First-principles data

[r²SCAN+rVV10] Y6AgAuZn4 (I4/mmm): unit-cell volume (24 atoms) = 541.9 Å³
[SG4] AlMn4Ti (F-43m): unit-cell volume = 287.1 Å³, number of atoms in the cell = 24
[GGA-PBEsol] Fr3At2IBr3Cl3 (Cm): unit-cell volume = 919.4 Å³, number of atoms in the cell = 24
[r²SCAN+U] V3MnLi4O8 (C2/m): unit-cell volume (32 atoms) = 288.3 Å³
[EAM (force field)] L10 PdPt (P4/mmm): unit-cell volume (Z = 1) = 29.49 Å³, volume per atom = 14.75 Å³
[r²SCAN] Ta6ZrB4C5 (R3m): unit-cell volume (hexagonal axes) = 506.9 Å³, number of atoms in the cell = 48
[GFN1-xTB (tight binding)] Al2GaP2As (Cm): unit-cell volume (Z = 4) = 524.1 Å³
[HSEsol] sodium pyrosulphate (C2): unit-cell volume = 288.0 Å³, number of atoms in the cell = 22